DFT results

Q: What does vdW-DF-cx give for BaSrAs (R-3m)?
A: The magnetic moment per formula unit is 0.00 μB.

Q: What does PBE give for monoclinic CoFeB2 (Cc) (remark: another spin order may be lower)?
A: The magnetic moment per formula unit is 1.02 μB.

Task: estimate the r2SCAN result for monoclinic ZrAs2O7 (P2_1/c).
Answer: magnetic moment per formula unit 0.00 μB

Task: estimate the r2SCAN result for orthorhombic Sn4Rh (Pmma).
Answer: magnetic moment per formula unit 0.00 μB

Q: What does r²SCAN+rVV10 give for cubic TiPbO3?
A: The magnetic moment per formula unit is 0.00 μB.

Task: estimate the r2SCAN result for orthorhombic ThLa3 (Pmmm).
Answer: magnetic moment per formula unit 0.00 μB

Task: estimate the r2SCAN result for hexagonal Sn2Ni6Y (P6mm).
Answer: magnetic moment per formula unit 0.7 μB

Task: estimate the r2SCAN result for Nb5Pd (Cmmm).
Answer: magnetic moment per formula unit 0.00 μB

Task: estimate the r2SCAN result for LuB3O6 (Pca21).
Answer: magnetic moment per formula unit 0.00 μB

Task: estimate the r²SCAN+rVV10 result for monoclinic Ge2SiAs3 (C2/m).
Answer: magnetic moment per formula unit 0.00 μB

Task: estimate the r²SCAN+rVV10 result for cubic perovskite NpBaO3.
Answer: magnetic moment per formula unit 0.00 μB

Task: estimate the r2SCAN result for trigonal MnHfSb2 (P-3m1).
Answer: magnetic moment per formula unit 4.27 μB

Task: estimate the r²SCAN+U result for orthorhombic VCrO3 (Ibca) (remark: the magnetic order is undecided).
Answer: magnetic moment per formula unit 3.0 μB

Q: What does r2SCAN give for LiBeAl2Sb3 (P63)?
A: The magnetic moment per formula unit is 0.00 μB.

Task: estimate the r²SCAN+U result for monoclinic UAlBaO5 (C2/c).
Answer: magnetic moment per formula unit 0.00 μB

Q: What does HSE06 give for Mo4CoGaSe7S (R3m) (remark: another spin order may be lower)?
A: The magnetic moment per formula unit is 2.00 μB.

Q: What does r²SCAN+U give for monoclinic Np2PaK3O9 (C2)?
A: The magnetic moment per formula unit is 0.00 μB.

Task: estimate the HSE06+D3 result for trigonal WN18 (P-3).
Answer: magnetic moment per formula unit 0.00 μB

Task: estimate the rVV10 result for triclinic Ni5Au2Rh4 (P-1) (remark: another spin order may be lower).
Answer: magnetic moment per formula unit 3.66 μB

Task: estimate the HSEsol result for orthorhombic Cr2SiO4 (Fddd) (remark: in its own antiferromagnetic order).
Answer: magnetic moment per formula unit 0.00 μB

Task: estimate the r2SCAN result for orthorhombic Ni3Cs2S4 (Fmmm).
Answer: magnetic moment per formula unit 0.00 μB

Q: What does r2SCAN give for KVTeO5 (P-1)?
A: The magnetic moment per formula unit is 0.00 μB.

Task: estimate the r2SCAN result for trigonal Ti9O2N4 (P-3c1).
Answer: magnetic moment per formula unit 0.00 μB

Q: What does r2SCAN give for CaPr2Cu4P4 (P-3m1) (remark: 4f moments left out)?
A: The magnetic moment per formula unit is 0.00 μB.